Simulation summary

## ZnNiF4 (P-1)
r2SCAN+U results
per-axis rms displacement of Zn atoms from equilibrium at 298 K: 0.092 Å
per-axis rms displacement of Ni atoms from equilibrium at 298 K: 0.087 Å
per-axis rms displacement of F atoms from equilibrium at 298 K: 0.107 Å

## MnRhAs2 (P-3m1)
DFT (r2SCAN) results
imaginary part of the interband dielectric function at 3 eV: 12
imaginary part of the interband dielectric function at 5 eV: 8.9

## BaZn2GaP (I4mm)
DFT (r2SCAN) results
reflectance at 450 nm: 49 %
reflectance at 550 nm: 51 %
reflectance at 633 nm: 47 %
reflectance at 650 nm: 46 %

## BiHfSbO6 (P-31c)
DFT (r2SCAN) results
calculated bandgap energy: 2.7 eV

## DyTl (Pm-3m)
DFT (r2SCAN) results
bulk modulus B0: 62 GPa

## CdBeS2 (I-42d), p-type carriers
HSE06 + SOC results
thermoelectric power (TEP) at 300 K with doping of 1e+18 per cubic centimetre: 525 μV K⁻¹
thermoelectric power (TEP) at 300 K with doping of 1e+19 per cubic centimetre: 335 μV K⁻¹
thermoelectric power (TEP) at 300 K with doping of 1e+20 per cubic centimetre: 181 μV K⁻¹
thermoelectric power (TEP) at 300 K with doping of 1e+21 per cubic centimetre: 77 μV K⁻¹

## Mg2Cu/GaN(0001)
DFT (r2SCAN) results
interfacial energy: 1.13 J/m2

## B3As2Sb (Imm2), +2.4% biaxial strain in the (010) plane, other dimensions held
DFT-PBEsol results
remark: doubtful
⟨ε∞⟩: 10.89
n_avg (long-wavelength limit, mean over directions): 3.299